Computed values

crystal & symmetry & method & remark & result \\
\hline
tetragonal Ti$_{3}$NiRh$_{2}$ & P4/mmm, no. 123 & r2SCAN meta-GGA & - & unit cell volume 85.78 Å³; number of formula units Z 1 \\
orthorhombic BaSrAgInP$_{2}$H$_{2}$ & Pmna, no. 53 & r2SCAN meta-GGA & - & volume of the unit cell (Z = 4) 668.5 Å³ \\
orthorhombic W$_{2}$RuFe$_{3}$ & Ama2, no. 40 & MACE-MPA-0 (machine-learned potential) & - & unit cell volume (24 atoms) 308.3 Å³; volume per atom 12.85 Å³ \\
rhombohedral Ti$_{2}$MoTe$_{2}$S$_{4}$ & R$\bar{3}$m, no. 166 & r²SCAN+rVV10 & - & unit cell volume (hexagonal axes) 1158 Å³; number of formula units Z 6 \\
Li3 Lu2 O5 Rb1 & Cmcm, No. 63 & HSE06 hybrid DFT & - & unit cell volume (Z = 4) 558.4 Å³; volume per atom 12.69 Å³ \\
tetragonal CuPdSn & I4/mmm, no. 139 & DFT (PBEsol) & - & conventional cell volume (12 atoms) 195.8 Å³ \\
AuAlTe2 & I-42d & MACE-MPA-0 (machine-learned potential) & - & volume of the unit cell (16 atoms) 497.8 Å³ \\
NiCuAl3 & P-3m1 & EAM (force field) & - & cell volume (10 atoms) 158.6 Å³ \\
Pt3Ga2 & P-3m1 & PET-MAD-S 1.6 (machine-learned potential) & doubtful: this method may have relaxed the cell to another structure than the given one & volume of the unit cell (5 atoms) 80.32 Å³ \\
cubic MgHfAuZn & F$\bar{4}$3m, no. 216 & DFT (PBEsol) & - & conventional cell volume (16 atoms) 278.6 Å³; volume per atom 17.41 Å³ \\
ilmenite-type potassium metaantimonate & - & DFT-LDA & - & cell volume V (hexagonal axes) 452.3 Å³; number of formula units Z 6 \\
Hg2SSe & I-42d & r2SCAN meta-GGA & - & unit cell volume (16 atoms) 445.9 Å³ \\